First-principles data

[DFT-r2SCAN] tetragonal RbAuO in No. 139: square root of the c-axis mean-square displacement (MSD) of Rb at 298 K = 0.133 Å, root-mean-square displacement of rubidium perpendicular to the c axis at 298 K = 0.140 Å, square root of the c-axis mean-square displacement (MSD) of Au at 298 K = 0.130 Å, root-mean-square displacement of gold perpendicular to the c axis at 298 K = 0.113 Å, square root of the c-axis mean-square displacement (MSD) of O at 298 K = 0.150 Å, root-mean-square displacement of oxygen perpendicular to the c axis at 298 K = 0.120 Å
[DFT-r2SCAN] orthorhombic Ca2HfO4 in No. 55: root mean square displacement (RMSD) of Ca along the crystallographic a axis at 298 K = 0.068 Å, rms displacement of Ca along the b axis at 298 K = 0.084 Å, square root of the c-axis mean-square displacement (MSD) of Ca at 298 K = 0.067 Å, root mean square displacement (RMSD) of Hf along the crystallographic a axis at 298 K = 0.065 Å, rms displacement of Hf along the b axis at 298 K = 0.059 Å, square root of the c-axis mean-square displacement (MSD) of Hf at 298 K = 0.055 Å
[DFT-r2SCAN] triclinic CuZn2(AsO4)2 in No. 2: root mean square displacement (RMSD) of Cu along the crystallographic a axis at 298 K = 0.071 Å, rms displacement of Cu along the b axis at 298 K = 0.085 Å, square root of the c-axis mean-square displacement (MSD) of Cu at 298 K = 0.105 Å, root mean square displacement (RMSD) of Zn along the crystallographic a axis at 298 K = 0.091 Å, rms displacement of Zn along the b axis at 298 K = 0.094 Å, square root of the c-axis mean-square displacement (MSD) of Zn at 298 K = 0.096 Å
[DFT-r2SCAN] tetragonal AgMn2InS4 in No. 121: square root of the c-axis mean-square displacement (MSD) of Ag at 298 K = 0.175 Å, root-mean-square displacement of silver perpendicular to the c axis at 298 K = 0.169 Å, square root of the c-axis mean-square displacement (MSD) of Mn at 298 K = 0.125 Å, root-mean-square displacement of manganese perpendicular to the c axis at 298 K = 0.124 Å, square root of the c-axis mean-square displacement (MSD) of In at 298 K = 0.112 Å, root-mean-square displacement of indium perpendicular to the c axis at 298 K = 0.120 Å
[DFT-r2SCAN] tetragonal ZnRuTeO6 in No. 102: square root of the c-axis mean-square displacement (MSD) of O at 298 K = 0.064 Å, root-mean-square displacement of oxygen perpendicular to the c axis at 298 K = 0.077 Å
[DFT-r2SCAN] triclinic erbium(III) selenite in No. 2: root mean square displacement (RMSD) of Er along the crystallographic a axis at 298 K = 0.076 Å, rms displacement of Er along the b axis at 298 K = 0.089 Å, square root of the c-axis mean-square displacement (MSD) of Er at 298 K = 0.084 Å, root mean square displacement (RMSD) of Se along the crystallographic a axis at 298 K = 0.091 Å, rms displacement of Se along the b axis at 298 K = 0.092 Å, square root of the c-axis mean-square displacement (MSD) of Se at 298 K = 0.082 Å
[DFT-r2SCAN] orthorhombic BiAl2SbO8 in No. 65: root mean square displacement (RMSD) of Bi along the crystallographic a axis at 298 K = 0.048 Å, rms displacement of Bi along the b axis at 298 K = 0.064 Å, square root of the c-axis mean-square displacement (MSD) of Bi at 298 K = 0.043 Å, root mean square displacement (RMSD) of Al along the crystallographic a axis at 298 K = 0.062 Å, rms displacement of Al along the b axis at 298 K = 0.059 Å, square root of the c-axis mean-square displacement (MSD) of Al at 298 K = 0.060 Å
[DFT-r2SCAN] monoclinic rubidium neodymium tetraphosphate in No. 15: root mean square displacement (RMSD) of P along the crystallographic a axis at 298 K = 0.076 Å, rms displacement of P along the b axis at 298 K = 0.090 Å, square root of the c-axis mean-square displacement (MSD) of P at 298 K = 0.083 Å, root mean square displacement (RMSD) of O along the crystallographic a axis at 298 K = 0.107 Å, rms displacement of O along the b axis at 298 K = 0.115 Å, square root of the c-axis mean-square displacement (MSD) of O at 298 K = 0.111 Å